First-principles data

Calculations on Sc6Al3InN10 (space group Amm2) with PET-OMat-S (machine-learned potential) yield a unit cell volume of 436.5 Å³ and a number of formula units Z of 2.